HgZnSe2 (R3m) | rev-vdW-DF2 | unit-cell volume (hexagonal axes) 317.2 Å³ | number of formula units Z 3
Ba2CaRuO6 (Fm-3m) | r2SCAN | volume of the conventional unit cell 580.8 Å³ | number of formula units Z 4
Mg2Ir3PdSi4 (P-4m2) | r2SCAN | cell volume (Z = 1) 157.5 Å³ | volume per atom 15.75 Å³
anticotunnite Mg2Ge | LDA | conventional cell volume (12 atoms) 233.1 Å³
SnSi3O8 (C2) | PBE | volume of the conventional unit cell 392.5 Å³ | number of formula units Z 2 | volume per atom 16.35 Å³
TaSb2N3 (P4/mmm) | HSE06 | unit cell volume 84.37 Å³ | number of formula units Z 1 | volume per atom 14.06 Å³
MgBe2S3 (Cc) | r²SCAN+rVV10 | cell volume V (Z = 4) 401.3 Å³
stannite Ag2CdSnSe4 | rev-vdW-DF2 | conventional cell volume 461.6 Å³ | number of formula units Z 2
Ru (Fm-3m) | LDA | volume of the unit cell (4 atoms) 52.55 Å³
Ca2Ir2PtSi (C2/m) | r2SCAN | conventional cell volume (12 atoms) 208.8 Å³ | volume per atom 17.40 Å³
HgZnSn2Bi4 (I-4) | HSE06 | unit-cell volume 584.6 Å³ | number of atoms in the cell 16 | volume per atom 36.54 Å³
CdSiCS (P3m1) | MACE-MPA-0 (machine-learned potential) | conventional cell volume (Z = 1) 75.14 Å³ | volume per atom 18.79 Å³
KOs2O6 (P6_3/mmc) | PBE | volume of the conventional unit cell (Z = 2) 260.5 Å³ | volume per atom 14.47 Å³
Li2Co3SbO8 (R-3m) | PBE+U | unit-cell volume (hexagonal axes, 42 atoms) 420.4 Å³ | volume per atom 10.01 Å³
MoCo3Al2 (P4/mmm) | EAM (force field) (remark: doubtful: it relaxed to a cell whose proportions differ from the given one's by over 8%) | conventional cell volume 82.86 Å³ | number of atoms in the cell 6
Ag2Sc2CdInAl2 (Cmmm) | r2SCAN | unit-cell volume (16 atoms) 308.1 Å³